Calculated properties

We ran r2SCAN on the (0001) surface of CaTi4(PO4)6 (space group R-3) (ending in Ti over 3 O) and found that its outward displacement of the outermost Ti atoms relative to the slab centre is -1.66 Å.
When Cu_Se^{0} (site 1 of 3) in Cu2ThBa2Se5 (space group #12) (relative to the pure elements, supercell of 30 atoms) is calculated with r²SCAN+D3(BJ), the E_f is 4.4 eV.
When Cu3Rh2IrMg6 (space group #12) (at 3 GPa) is calculated with r2SCAN, the lowest optical phonon frequency at Γ (imaginary shown as negative) is 58.58 1/cm.
We ran r²SCAN, of the electrons alone, at long wavelengths on LiVO3 (space group R3c) and found that its birefringence magnitude is 0.289 and its index of refraction is 2.333.
We ran PBEsol on Ti2Ge (space group P63/mmc) and found that its lowest optical phonon frequency at Γ (imaginary shown as negative) is 117.4 1/cm.
When silver indium ditelluride (space group #29) is calculated with GW (G0W0@HSE06) (remark: doubtful: the run may have ended in a false, metastable or unconverged electronic or spin state), the photon energy at which the absorption coefficient reaches 10 μm⁻¹ is 1.777 eV, the reflectivity R(λ = 589 nm) is 33.29 %, the real part of the complex refractive index at 193 nm is 1.744 and the absorption index k at 193 nm is 2.098. When AgInTe2 (chalcopyrite, I-42d) is measured, the refractive index is 3.4.
When F_O in Rb2OHBr (space group #11) is calculated with r²SCAN+rVV10 with HSE06 band edges, the zero-phonon line for hole capture in charge state -1 is 3.49 eV, the relaxation energy E_rel (hole capture, initial charge -1) is 1.31 eV, the mean phonon energy of the q → q + 1 hole-capture transition with q = -1 is 25 meV, the lower-bound Huang-Rhys factor for capture of a hole by the defect with charge -1 is 52.9, the classical hole capture barrier from the configuration coordinate diagram (initial charge -1) is 0.91 eV and the PL band maximum ħω_max for radiative capture of a VBM hole in charge state -1 is 2.18 eV.
We ran r2SCAN on α-samarium metaborate (T/K = 300) and found that its lattice component of thermal conductivity (κl) is 4.9 W m⁻¹ K⁻¹, its κL (isotopically pure) is 5.0 W m⁻¹ K⁻¹, its κ_lat (grain size 100 nm) is 4.1 W m⁻¹ K⁻¹, its phonon thermal diffusivity is 2.1 mm²/s, its volumetric heat capacity at constant volume is 2.37 MJ/(m³ K) and its anharmonic phonon line width in % of frequency (heat-capacity-weighted average) is 1.8.
We ran PBEsol on Cu2Pt3 (space group P-3m1) and found that its mean atomic volume is 15 Å3/atom.
We ran PET-OMat-S (machine-learned potential) on Al4P3As (space group #115) and found that its lowest optical phonon frequency at Γ (imaginary shown as negative) is 94.04 1/cm, its directionally averaged lattice thermal conductivity κL at room temperature is 44.38 W m⁻¹ K⁻¹, its 300 K lattice thermal conductivity (LTC) transverse to the c axis is 50.72 W m⁻¹ K⁻¹, its κph ∥ c at room temperature is 31.71 W m⁻¹ K⁻¹ and its mean κ_lat of the monoisotopic crystal at room temperature is 44.38 W m⁻¹ K⁻¹.
When TaFrBr6 (space group #15) is calculated with r²SCAN+rVV10, the formation energy per atom is -1.4 eV/atom.
When silver gallium ditelluride (space group #115) is calculated with r²SCAN+rVV10, the barycentre of the filled part of the Te 5s band referenced to the valence band edge Ev is -11.65 eV, the electron occupation of the 5p subshell per tellurium atom is 4.4 and the barycentre of the filled part of the Te 5p band referenced to the valence band edge Ev is -3.01 eV.